DFT results

formula & theory & result \\
\hline
orthorhombic InGaN₂ (010) [wurtzite (10-10)] covered by tetragonal In (001) & r2SCAN+rVV10 & shortest film–substrate distance 2.20 Å; interface dipole -0.287 eV \\
cubic BeTe (110) covered by monoclinic MoTe₂ (001) & r2SCAN+rVV10 & shortest film–substrate distance 3.71 Å; interface dipole 0.0812 eV \\
rhombohedral Bi₂Te₃ (0001) covered by orthorhombic Co₂Si (101) & r2SCAN+rVV10 & shortest film–substrate distance 2.42 Å \\
tetragonal ZnSb₂O₆ (100) covered by cubic LaSb (100) & r2SCAN+rVV10 & shortest film–substrate distance 2.13 Å; interface dipole -2.46 eV \\
P-3m1 SiTe2(01-11) on Pnma GdAlO3(100) & r2SCAN+rVV10 & shortest film–substrate distance 1.67 Å; interface dipole 0.0319 eV \\
Ibam Ti6Ge5(010) on P2/c InTaO4(110) & r2SCAN+rVV10 & shortest film–substrate distance 1.86 Å; interface dipole -0.04 eV \\
I41/amd Mo2N(101) on R-3m B6As(10-11) & r2SCAN+rVV10 & shortest film–substrate distance 2.15 Å; interface dipole -1.45 eV \\
R-3m Bi2Te2Se(0001) on I-42d CuPN2(100) & r2SCAN+rVV10 & shortest film–substrate distance 2.58 Å \\